First-principles data

Compound; Symmetry; Theory; Result
C6H10ClN3; C2/c; r2SCAN+rVV10; "electrons per atom (filled shells, Cl 3p) 5.7; band centre from the valence band top (filled shells, Cl 3p) -0.52 eV"
SrSmInBr6; P-31c; r2SCAN+rVV10; "electrons per atom (filled shells, Sm 5d) 1.7; electrons per atom (filled shells, In 5s) 2.0; band centre from the valence band top (filled shells, In 5s) -2.26 eV; electrons per atom (filled shells, In 5p) 0.8; electrons per atom (filled shells, Br 4p) 5.5; band centre from the valence band top (filled shells, Br 4p) -2.44 eV"
Sr6Bi2Ga12O27; R3; r²SCAN; "electrons per atom (filled shells, Ga 4p) 0.8; band centre from the valence band top (filled shells, Ga 4p) -3.27 eV; electrons per atom (filled shells, O 2p) 5.0; band centre from the valence band top (filled shells, O 2p) -2.10 eV"
Ba2YInS5; Cmc2_1; r2SCAN+rVV10; "electrons per atom (filled shells, S 3p) 5.0; band centre from the valence band top (filled shells, S 3p) -1.48 eV"
wolframite-type GaTaO4; -; r²SCAN; "electrons per atom (filled shells, O 2p) 4.9; band centre from the valence band top (filled shells, O 2p) -2.33 eV"
Ba4GaSb4; P4_2/nmc; r2SCAN+rVV10; "electrons per atom (filled shells, Ba 5p) 6.0; band centre from the Fermi level (filled shells, Ba 5p) -13.20 eV; electrons per atom (filled shells, Ga 4s) 1.2; band centre from the Fermi level (filled shells, Ga 4s) -6.59 eV; electrons per atom (filled shells, Ga 4p) 2.2; electrons per atom (filled shells, Sb 5s) 1.7"
C10H12F4I2N2O2; P21/c; r2SCAN+rVV10; "electrons per atom (filled shells, C 2p) 2.6; band centre from the valence band top (filled shells, C 2p) -5.65 eV; electrons per atom (filled shells, H 1s) 0.6; band centre from the valence band top (filled shells, H 1s) -5.15 eV; electrons per atom (filled shells, O 2p) 4.5; band centre from the valence band top (filled shells, O 2p) -2.81 eV"
Sr2La4Bi3O2; I4/mmm; r2SCAN+rVV10; "electrons per atom (filled shells, La 5d) 1.9; band centre from the Fermi level (filled shells, La 5d) -2.62 eV; electrons per atom (filled shells, La 4f) 0.2; band centre from the Fermi level (filled shells, La 4f) -2.68 eV; electrons per atom (filled shells, Bi 6s) 1.6; band centre from the Fermi level (filled shells, Bi 6s) -10.97 eV"